We ran r2SCAN+rVV10 on tetragonal CuGaS2(101) deposited on tetragonal SrS2(100) and found that its work of separation is 0.905 J/m^2, its shortest film–substrate distance is 2.16 Å and its interfacial dipole shift is 0.699 eV.
When SmCuS2 (space group P21/c) is calculated with r²SCAN, the one-dimensional rms displacement of Sm atoms at 298 K is 0.082 Å, the one-dimensional rms displacement of Cu atoms at 298 K is 0.120 Å and the one-dimensional rms displacement of S atoms at 298 K is 0.084 Å.
When BaRhSn (space group C2/m) is calculated with r²SCAN, the ⟨V_Bader⟩(Ba) is 28.4 Å³, the ⟨V_Bader⟩(Rh) is 25.0 Å³ and the ⟨V_Bader⟩(Sn) is 32.2 Å³.
We ran r²SCAN on pyrochlore Y2Ti2O7 and found that its effective mass of electrons is 1.20 m_0.
We ran HSE06 on Sr2Cu(BO3)2 (space group C2/m, #12) and found that its calculated bandgap energy is 4.0 eV.
We ran r²SCAN on Ti5Sn3Si (space group P6_3/mcm, #193) and found that its mean atomic volume is 18 Å³/atom.
We ran r²SCAN on DyCd3 (space group Cmcm, #63) and found that its density of electronic states at ε_F is 0.44 per eV per atom.
When the point defect Sm_{Er} in ErCuS2 (space group Pnma, #62) (growth conditions giving the lowest defect formation energy) is calculated with r2SCAN with HSE06 band edges, the defect formation energy of the 0 charge state for E_F at the valence band edge is 0.22 eV, the defect formation energy of the -1 charge state for E_F at the valence band edge is 3.21 eV and the defect formation energy of the -2 charge state for E_F at the valence band edge is 6.20 eV.
We ran r2SCAN+rVV10 on Tl2MnCrS4 (space group Fddd) and found that its magnetic moment per atom is 0.0 μB per atom.
When YbCuPb (space group P6_3/mmc, #194) is calculated with r²SCAN, the elastic constant C11 is 125 GPa, the elastic constant C12 is 55.4 GPa, the elastic constant C13 is 35.9 GPa, the elastic constant C33 is 62.6 GPa and the elastic constant C44 is 32.6 GPa.
When the point defect V_{H} in Mg(NH3)2Cl2 (space group C2/m, #12) (Wyckoff position 8j (0.19, 0.4, 0.86)) is calculated with r2SCAN+rVV10 with HSE06 band edges (remark: The perfect crystal gains by a distortion that a defect or a carrier set off in another calculation, so it is probably unstable at 0 K, and these numbers are for the undistorted form), the (+/0) charge transition level above the VBM is 1.11 eV, the (+/0) charge transition level below the CBM is 5.26 eV, the (0/−) charge transition level above the VBM is 3.27 eV and the (0/−) charge transition level below the CBM is 3.11 eV.
When Y5Au (space group C2/m, #12) is calculated with r²SCAN, the enthalpy of formation is -0.3 eV atom⁻¹.
When Pt6ZnGa (space group P4/mmm, #123) is calculated with r²SCAN, the Pt 5d PDOS per atom integrated over occupied states is 9.0, the DOS-weighted average of E − E_F over occupied Pt 5d states is -3.38 eV, the Zn 3d PDOS per atom integrated over occupied states is 10, the DOS-weighted average of E − E_F over occupied Zn 3d states is -7.02 eV, the Ga 4s PDOS per atom integrated over occupied states is 1.3 and the DOS-weighted average of E − E_F over occupied Ga 4s states is -6.78 eV.
When Co5RhS8 (space group F-43m) is calculated with HSE06, the electronic dielectric constant is 16.6, the refr. index is 4.07, the birefringence Δn is 0.000, the electronic zero-frequency reflectivity R(0) is 0.367 and the electronic part of the polarisability (α_el) is 42.3 Å³ per formula unit.
When LiLaSbH (space group P4/nmm, #129) is calculated with r2SCAN shifted to the HSE06 gap + spin-orbit coupling, the calculated absorption onset energy minus bandgap is 0.68 eV, the E_onset (direct absorption, α = 10/μm) is 1.39 eV, the 589 nm absorption coefficient due to k-conserving transitions is 37 per μm and the ideal solar cell efficiency for a 0.5 μm thick absorber with direct absorption only is 4.3 %.
We ran rVV10 on an ultrathin sheet of ZrSn3Se8 (space group P2/m, #10) (1-layer slab) and found that its enthalpy of formation is -0.4 eV atom⁻¹.
We ran r2SCAN+U on CsBa2Cr2F11 (space group I4/mmm, #139) and found that its Weiss constant θ is -40 K.
When HfSn2S6 (space group R-3, #148) is calculated with MACE-MPA-0+D3(BJ) (machine-learned potential), the enthalpy of formation is -0.9 eV atom⁻¹.
We ran r2SCAN + spin-orbit coupling on Ta3MnGa2C2 (space group P3m1, #156) and found that its orbital magnetic moment of manganese with spins along the a axis is 0.050 μ_B.
When BaTiN2 (space group I-42d, #122) (under an applied pressure of 20 GPa) is calculated with DD-r2SCANH, the calculated bandgap energy is 3.0 eV.
We ran r2SCAN+rVV10 on gamma-GeSe (space group P6_3mc, #186) (T/K = 600) and found that its median phonon MFP for thermal transport is 15 nm, its median group velocity v_g of the heat carriers is 1.9 km s⁻¹ and its median phonon scattering time for heat-carrying modes is 6.1 ps.
When the Mössbauer signal from 121Sb nuclei in NiAgSb2 (space group P-3m1, #164) is calculated with r²SCAN, the Sb IS vs. InSb is -0.93 mm/s, the electric quadrupole interaction parameter eQV_zz for antimony is -2.60 mm/s, the electric field gradient (EFG) V_zz at antimony nuclei is 5.92 ×10²¹ V/m² and the η_Q(Sb) is 0.00.
We ran r2SCAN+rVV10 on InSnSb (space group P63mc) and found that its enthalpy of formation is 0.0 eV atom⁻¹.
We ran r²SCAN on YAlTiO5 (space group Pbam, #55) (T/K = 300) and found that its third- to second-order force ratio F_3/F_2 in percent at classical thermal displacements is 13, its 4ph percentage of the scattering rate of heat-carrying modes is 4 and its Wigner coherence term as a percentage of total κ_L is 10.